DFT results

We ran r²SCAN with HSE06 band edges on the Ge_Sb defect in CdSb-type ZnSb (in the growth that favours it most) and found that its formation energy with Fermi level at valence band top (charge 0) is 0.49 eV and its formation energy with Fermi level at valence band top (charge -1) is 0.49 eV. When Sc2TaPt3 (space group Immm) is calculated with HSE06, the formation energy is -1.15 eV/atom. When LaScIr (space group Pnma) is calculated with r2SCAN, the reflectance (450 nm) is 42 %, the reflectance (550 nm) is 45 %, the reflectance (633 nm) is 47 % and the reflectance (650 nm) is 48 %. When NaMgSb (space group P4/nmm) (temperature: 900, bands: hse06, carriers: holes, doping: 19) is calculated with r²SCAN's bands fitted to HSE06's (with spin-orbit coupling), the band gap of the bands used, in HSE06 with spin-orbit coupling is 1.37 eV.